First-principles data

## germanium nitride in I-43d, #220
PBEsol results
cell volume (28 atoms): 315.5 Å³

## Na2LiAgAu2C6 in C2, #5
PBEsol results
volume of the conventional unit cell: 464.1 Å³
number of atoms in the cell: 24

## Y4PdAg3 in P4/mmm, #123
r²SCAN results
unit cell volume: 185.6 Å³
number of formula units Z: 1

## Ca6CoP4 in P6_3mc, #186
r²SCAN results
cell volume V: 509.5 Å³
number of formula units Z: 2

## BaCa2SeO6 in R-3, #148
optB88-vdW results
unit cell volume (hexagonal axes): 444.7 Å³
number of formula units Z: 3
volume per atom: 14.82 Å³

## LaLiOS in P4/nmm, #129
PBE results
cell volume: 142.2 Å³
number of formula units Z: 2

## LaPt2B2C in I4/mmm
BLYP results
unit-cell volume (Z = 2): 172.0 Å³
volume per atom: 14.33 Å³

## V2FeGa in Ama2, #40
MACE-MPA-0 (machine-learned potential) results
cell volume V: 202.5 Å³
number of atoms in the cell: 16